DFT results

Q: What does DFT-PBEsol give for monoclinic ordered WGe₀.₅Si₁.₅ (C2)?
A: The lowest Γ-point phonon frequency excluding acoustic modes (imaginary reported as negative) is 135.2 1/cm.

Q: What does rVV10 give for trigonal ordered Hf₀.₅Ti₀.₅SeTe (P3m1) (biaxial ε∥ = -2%, (0001) plane)?
A: The lowest Γ-point phonon frequency excluding acoustic modes (imaginary reported as negative) is 21.97 1/cm.

Q: What does DFT-PBEsol give for tetragonal InGa₂P₃ (I-4m2) (biaxial ε∥ = +2.4%, (001) plane)?
A: The lowest Γ-point phonon frequency excluding acoustic modes (imaginary reported as negative) is 74.41 1/cm, the directionally averaged lattice thermal conductivity κL at 300 K is 41.89 W/m·K, the lattice thermal conductivity perpendicular to the c axis at 300 K is 48.10 W/m·K and the average κL at 300 K (isotopically pure) is 43.52 W/m·K.

Q: What does PET-OMat-S (machine-learned potential) give for hexagonal Mn3Ge (P63/mmc) (+2.4% biaxial strain in the (0001) plane)?
A: The lowest Γ-point phonon frequency excluding acoustic modes (imaginary reported as negative) is 99.71 1/cm.